monoclinic K2Li2RhO4 (#12) was studied in HSE, where its theoretical gap between the highest occupied and lowest unoccupied levels equals 1.163 eV and its highest spin moment of any atom equals 0.638 Bohr magnetons.
orthorhombic YSe2 (yttrium diselenide) (#71) was studied in r²SCAN+rVV10 shifted to the HSE06 gap, where its index of refraction along a at a wavelength of 589 nm equals 2.90, its refractive index n_b at 589 nm equals 3.08 and its index of refraction for c-polarized light (589 nm) equals 2.79.
A neutral C-site vacancy (V(C)) (site 1 of 2) in triclinic Hf5C3Sn2 (#2) (30-atom cell, chemical potentials of the pure elements) was studied in r²SCAN+D3(BJ)+SOC (remark: doubtful: it includes the strain energy of another functional's geometry), where its formation energy E_f equals 3.59 eV.
Within r²SCAN, tetragonal La2Cu7Al (#115) is found to have a DOS(E_F) of 0.50 per eV per atom.
F on O's site in Bi2SiO5 (Cmc21) (site 8b at 0.25 0.49 0.22) was studied in r²SCAN with HSE06 band edges, where its no-phonon line energy for hole trapping by the defect in charge state 0 equals 3.59 eV, its E_rel (h⁺ capture at q = 0) equals 1.32 eV, its mean phonon energy ħω for hole capture at q = 0 equals 42 meV, its Huang–Rhys factor (lower bound) for hole capture in the 0 charge state equals 31.8, its classical activation energy for non-radiative capture of a hole by the defect with charge 0 equals 0.98 eV and its luminescence peak if a centre of charge 0 captures a hole radiatively equals 2.27 eV.
Within r²SCAN, the (102) orthorhombic SrNiC2 surface (#38) (terminated by Ni over Sr) is found to have a WF of 2.81 eV.
Within GGA-PBEsol, cubic Fe2CoGe (#216) (under biaxial strain of +2% in the (110) plane) is found to have a DOS near E_F (about ±0.2 eV) of 0.513 states/eV per atom, an average v_F of 3.600 10⁵ m/s, a spin polarization around the Fermi energy of 21.32 %, a highest spin moment of any atom of 2.641 Bohr magnetons, a magneto-crystalline anisotropy energy per atom (positive values indicate an easy axis) of -0.012 meV atom⁻¹ and a magnetocrystalline anisotropy energy density (positive for an easy axis) of -0.165 MJ/m³.
W6Al2GaC3 (Cm) was studied in optB86b-vdW (remark: doubtful: it includes the strain energy of another functional's geometry), where its ΔH_f equals 0.03 eV/atom.
orthorhombic RbCu2TaTe4 (#40) was studied in HSE, where its theoretical minimum vertical gap between the valence and conduction bands equals 1.79 eV.
the Zn0.125Cd0.875S0.1875Se0.5Te0.3125/CdSSe (Se content 56.25%) interface on ZnTe(001) was studied in HSE06 with spin–orbit coupling, where its electron barrier from Zn0.125Cd0.875S0.1875Se0.5Te0.3125 into CdS0.4375Se0.5625 equals -0.144 eV, its hole barrier from Zn0.125Cd0.875S0.1875Se0.5Te0.3125 into CdS0.4375Se0.5625 equals 0.510 eV, its theoretical E_g(Zn0.125Cd0.875S0.1875Se0.5Te0.3125) equals 1.225 eV and its theoretical E_g(CdS0.4375Se0.5625) equals 1.591 eV.
Within r²SCAN, LiGa2NbO6 (C2/c) is found to have a splitting of the top two valence bands of 0.24 eV.
Within r²SCAN, monoclinic AgZn8Ga2 (#12) is found to have an unscreened Drude plasma energy of 5.90 eV, a smallest principal Drude plasma energy ħω_p of 4.91 eV, a lowest plasmon energy of 12.38 eV, a plasmonic quality factor −ε_1/ε_2 at 633 nm of 0.75, an absorptance averaged over the solar spectrum in the opaque limit of 21 % and a T_lum (film thickness 10 nm) of 9 %.